Simulation summary

Task: estimate the r2SCAN result for trigonal CdRa3Ge2O8 (P-3m1).
Answer: occupation n_2p per O atom 5.2 and centre of gravity of the occupied O 2p states with respect to the top of the valence band -1.45 eV

Task: estimate the r2SCAN result for trigonal Au2Mg7 (P-3m1).
Answer: occupation n_5d per Au atom 9.8 and occupied Au 5d band center relative to the Fermi level -5.18 eV

Q: What does r2SCAN+rVV10 give for telluronevskite (Bi3TeSe2) (P-3m1)?
A: The occupation n_6s per Bi atom is 1.9, the occupied Bi 6s band center relative to the Fermi level is -11.03 eV, the occupation n_6p per Bi atom is 2.7, the occupation n_5s per Te atom is 1.9, the occupied Te 5s band center relative to the Fermi level is -11.42 eV and the occupation n_5p per Te atom is 4.3.

Task: estimate the r2SCAN+rVV10 result for triclinic C24H24CuN6O8S2 (P-1).
Answer: occupation n_2p per C atom 2.8, centre of gravity of the occupied C 2p states with respect to the top of the valence band -5.14 eV, occupation n_2p per O atom 4.9, centre of gravity of the occupied O 2p states with respect to the top of the valence band -4.39 eV, occupation n_3p per S atom 1.4 and centre of gravity of the occupied S 3p states with respect to the top of the valence band -7.31 eV

Task: estimate the r2SCAN+U result for tetragonal InCuLiF6 (P42nm).
Answer: occupation n_3d per Cu atom 9.1, centre of gravity of the occupied Cu 3d states with respect to the top of the valence band -2.90 eV, occupation n_5s per In atom 0.4, centre of gravity of the occupied In 5s states with respect to the top of the valence band -5.43 eV, occupation n_5p per In atom 0.5 and centre of gravity of the occupied In 5p states with respect to the top of the valence band -3.84 eV

Q: What does r2SCAN+U give for monoclinic Li4Co3VP4O16 (Pm)?
A: The occupation n_3d per Co atom is 7.2, the centre of gravity of the occupied Co 3d states with respect to the top of the valence band is -4.60 eV, the occupation n_3d per V atom is 3.5, the centre of gravity of the occupied V 3d states with respect to the top of the valence band is -0.86 eV, the occupation n_3p per P atom is 1.1 and the centre of gravity of the occupied P 3p states with respect to the top of the valence band is -8.18 eV.

Q: What does r2SCAN+rVV10 give for Sr3LaY3Te8 (R-3m)?
A: The occupation n_5p per Te atom is 4.8 and the occupied Te 5p band center relative to the Fermi level is -3.70 eV.

Q: What does r2SCAN give for SrNi5Si3 (Cmcm)?
A: The occupation n_3d per Ni atom is 8.9, the occupied Ni 3d band center relative to the Fermi level is -2.26 eV, the occupation n_3p per Si atom is 3.2 and the occupied Si 3p band center relative to the Fermi level is -3.77 eV.

Task: estimate the r2SCAN result for triclinic AlBaSi5O2N7 (P1).
Answer: occupation n_5p per Ba atom 6.0, centre of gravity of the occupied Ba 5p states with respect to the top of the valence band -12.06 eV, occupation n_3p per Al atom 0.8, centre of gravity of the occupied Al 3p states with respect to the top of the valence band -4.13 eV, occupation n_3p per Si atom 1.1 and centre of gravity of the occupied Si 3p states with respect to the top of the valence band -5.06 eV

Task: estimate the r2SCAN+rVV10 result for monoclinic Y2CaTe4 (P2/m).
Answer: occupation n_4d per Y atom 1.8, occupation n_5s per Te atom 1.8, centre of gravity of the occupied Te 5s states with respect to the top of the valence band -10.48 eV, occupation n_5p per Te atom 4.8 and centre of gravity of the occupied Te 5p states with respect to the top of the valence band -2.05 eV

Task: estimate the r2SCAN result for Ba2AgAu6Sn (C2/m).
Answer: occupation n_5s per Sn atom 1.7, occupied Sn 5s band center relative to the Fermi level -7.42 eV, occupation n_5p per Sn atom 3.2 and occupied Sn 5p band center relative to the Fermi level -3.06 eV

Q: What does r2SCAN give for orthorhombic GaIr3La3 (Cmcm)?
A: The occupation n_5d per La atom is 2.2, the occupied La 5d band center relative to the Fermi level is -2.46 eV, the occupation n_4f per La atom is 0.2, the occupied La 4f band center relative to the Fermi level is -2.01 eV, the occupation n_5d per Ir atom is 8.0 and the occupied Ir 5d band center relative to the Fermi level is -2.47 eV.